First-principles data

LaIn3Bi2 [C2/c], (001) surface, 4.6 Å film
functional: r²SCAN
surface EA: 4.09 eV

SnCdCu2Te3S (11-1) [Cm], a half layer of Cd termination above S, from the bulk band edges
functional: r2SCAN+rVV10
surface EA: 4.99 eV

MnAuCs2Br6 (100) [I4/mmm], 3.9-Å-thick slab
functional: r²SCAN
surface EA: 5.24 eV

CaSnO3 [Imma], (121) surface, ending in 2 O over O, from the bulk band edges
functional: r²SCAN
surface EA: 3.80 eV

SnSiS3 (100) [P21/c], a half layer of S termination above Si, from the bulk band edges
functional: r2SCAN+rVV10
surface EA: 3.78 eV

Sb2F7 (101) [P21/m], F termination above 3 F, from the bulk band edges
functional: HSE06
surface EA: 3.70 eV

CrO3 [Ama2], (010) surface, ending in O over O, from the bulk band edges
functional: HSE06
surface EA: 6.13 eV

Bi2EuO4Br (102) [P4/mmm], O termination above O and Bi, from the bulk band edges
functional: r²SCAN
surface EA: 5.03 eV

Cd2Mg2TeSe3 (001) [C2], a half layer of Se termination above Cd, from the bulk band edges
functional: r2SCAN+rVV10
surface EA: 4.71 eV

CaSiP2O8 (11-2) [C2/m], O termination above O, from the bulk band edges
functional: r²SCAN
surface EA: 1.75 eV

MnC2O4·2H2O [C2/c], (001) surface, ending in 2 O over CH2, from the bulk band edges
functional: r2SCAN+U+rVV10
surface EA: 4.36 eV

IrZn2CuO6 (001) [P21/c], Zn termination above O, from the bulk band edges
functional: HSE06
surface EA: 4.76 eV

MgHg3Te4 [Pmn21], (010) surface, ending in Hg2Te2 over MgHgTe2, from the bulk band edges
functional: r2SCAN+rVV10
surface EA: 4.92 eV

TiHf3Ba4O12 (100) [Amm2], TiO2 termination above BaO, from the bulk band edges
functional: r²SCAN
surface EA: 3.10 eV

ZrAgYS4 (011) [Imma], a half layer of Y termination above Ag, from the bulk band edges
functional: HSE06
surface EA: 3.12 eV

PdSeS [P3m1], freestanding sheet, 1 layer thick
functional: r2SCAN-L
remark: doubtful
surface EA: 4.59 eV

La2UO6 (11-20) [P-3m1], 3.9-Å-thick slab
functional: PBEsol
surface EA: 3.16 eV

ZnY2BaO5 (001) [Pnma], BaO termination above Y, from the bulk band edges
functional: HSE06
surface EA: -0.16 eV

VBeLa3S7 (11-20) [P63], La termination above LaS2, from the bulk band edges
functional: r²SCAN
surface EA: 3.70 eV

Ta2K3AsS11 (010) [Cc], S termination above 2 K, from the bulk band edges
functional: r²SCAN
surface EA: 2.91 eV

W2S3Te, freestanding sheet
functional: r²SCAN
remark: doubtful
EA: 4.33 eV

CoBaTeO6 (001) [C2], a half layer of Ba termination above 3 O, from the bulk band edges
functional: r2SCAN+U
surface EA: 1.99 eV

CoBaO2 (10-10) [P3121], a half layer of CoO termination above Ba, from the bulk band edges
functional: r2SCAN+U
surface EA: 1.14 eV

Hg3ZnSe4 [I-42m], (100) surface, 9.0 Å film
functional: PBEsol
surface EA: 5.07 eV

C7H3NO4Pb (100) [P21/c], a half layer of H termination above H, from the bulk band edges
functional: r2SCAN+rVV10
surface EA: 2.36 eV

VCa2O4 (201) [Pbam], Ca termination above O, from the bulk band edges
functional: r2SCAN+U
surface EA: 1.81 eV

Rb2Cu(H2P2O7)2·2H2O (001) [P-1], O termination above H, from the bulk band edges
functional: HSE06
surface EA: 3.39 eV

Hg2CdSeS2 [Cmc21], (100) surface, ending in HgS over CdSe, from the bulk band edges
functional: r2SCAN+rVV10
surface EA: 4.95 eV

orthorhombic gadolinium trifluoride (010), 3.5-Å-thick slab
functional: HSE06
surface EA: 1.88 eV

příbramite (copper antimony diselenide) [Pnma], (001)-oriented surface, Sb termination above Se, from the bulk band edges
functional: HSE06
surface EA: 3.67 eV
experiment: CuSbSe2 (Pnma): surface electron affinity = 3.84 eV (hydrazine solution-processed film, from valence band edge plus gap)

PtHf2Se4Te2, neutral Te-on-Se antisite defect (TeSe) (site 2 of 4) in a sheet, simulation box of 27 atoms
functional: LDA
EA: 4.81 eV

Rb3NpO4(OH)2·H2O [P21/c], (010) surface, ending in OH over RbH, from the bulk band edges
functional: r²SCAN
surface EA: 3.39 eV